Computed values

PBEsol gives CdAl2GeSbAs3 (Cm) a unit cell volume (Z = 2) of 403.8 Å³. PBEsol gives La4MnPdN4 (Cmmm) a unit cell volume (Z = 2) of 348.5 Å³. HSE12s predicts that Gd3ZrO (P-4m2) has a unit cell volume of 120.5 Å³ and a number of formula units Z of 1. PBEsol gives Ag2UF8 (I4/mmm) a conventional cell volume of 350.2 Å³ and a number of formula units Z of 2. PET-OMat-S (machine-learned potential) gives Au6CdPb (Pmm2) (remark: doubtful: it relaxed to a cell whose proportions differ from the given one's by over 8%) a cell volume (Z = 1) of 160.6 Å³. PBEsol gives Sc3SeS2 (Immm) a cell volume (12 atoms) of 214.9 Å³ and a volume per atom of 17.91 Å³. PET-MAD-S 1.6 (machine-learned potential) gives Au3Cu5 (Cmmm) a unit cell volume (Z = 2) of 222.6 Å³. BEEF-vdW predicts that Ti2Al (I4/mmm) has a unit cell volume (Z = 2) of 100.0 Å³. MACE-MPA-0 (machine-learned potential) gives WHfTi2O8 (P2) a volume of the unit cell (12 atoms) of 154.7 Å³. r2SCAN predicts that La2BiOF (I-4m2) has a unit cell volume of 226.0 Å³ and a number of atoms in the cell of 10. rVV10 predicts that GeBr4 (I-42m) has a unit cell volume (10 atoms) of 331.9 Å³ and a volume per atom of 33.19 Å³. r2SCAN gives Au6ZnGa (Cmmm) a unit cell volume (16 atoms) of 269.2 Å³. PBEsol gives Ti2Ta2Ru (I4/mmm) a cell volume V of 159.3 Å³ and a number of atoms in the cell of 10. PBEsol predicts that TaV2C2 (R-3m) has a volume of the conventional unit cell (hexagonal axes) of 163.2 Å³, a number of formula units Z of 3 and a volume per atom of 10.88 Å³. PBEsol gives Hf3InN4 (Pm-3m) a volume of the unit cell (Z = 1) of 94.12 Å³. r2SCAN+U predicts that ZnMn2O3 (Imm2) has a cell volume V (12 atoms) of 153.1 Å³. vdW-DF2 predicts that BaWFeP2 (I-4m2) has a unit cell volume (Z = 2) of 214.8 Å³. r2SCAN predicts that BaMnO4 (Pnma) has a unit-cell volume (24 atoms) of 364.3 Å³. r2SCAN gives MnCo2AgN (P4/mmm) a volume of the conventional unit cell (5 atoms) of 58.26 Å³. r2SCAN predicts that Ce3Rh7Sb4 (C2/m) has a cell volume V (Z = 2) of 549.9 Å³. PBE+D3(BJ) predicts that Bi4S4I3Cl (Pm) has a unit cell volume of 345.6 Å³ and a number of formula units Z of 1. r2SCAN+D3(BJ) gives K2CdGeSe4 (I-42m) a unit cell volume (16 atoms) of 429.7 Å³. PBE predicts that In2Ga3AlSb6 (P3m1) has a conventional cell volume (12 atoms) of 390.2 Å³. PET-OMAD-S (machine-learned potential) predicts that Hf2VPt (P4/mmm) has a conventional cell volume (Z = 1) of 69.49 Å³ and a volume per atom of 17.37 Å³. PBE predicts that ZnSiN2 (P3m1) has a unit cell volume (Z = 1) of 43.17 Å³. r2SCAN+rVV10 gives WO3 (P63) a cell volume of 349.4 Å³, a number of formula units Z of 6 and a volume per atom of 14.56 Å³. PET-MAD-S 1.6+D3(BJ) (machine-learned potential) predicts that K2TaSCl5 (I4mm) has a unit cell volume of 469.0 Å³ and a number of atoms in the cell of 18. r2SCAN+rVV10 gives AlZr3N5 (P21/c) a unit cell volume of 448.2 Å³ and a number of atoms in the cell of 36. PBE+D3(BJ) gives ordered InP0.2As0.4Sb0.4 (R3m) a cell volume V (hexagonal axes, 30 atoms) of 922.7 Å³. r2SCAN+U gives Ca3V2O8 (C2/c) a cell volume of 664.6 Å³, a number of formula units Z of 4 and a volume per atom of 12.78 Å³. r2SCAN gives Cu4ZnGe2S7 (Cc) a unit-cell volume of 1032 Å³ and a number of atoms in the cell of 56. r2SCAN predicts that TlNdP4O12 (P21/c) has a unit cell volume of 1007 Å³ and a number of atoms in the cell of 72.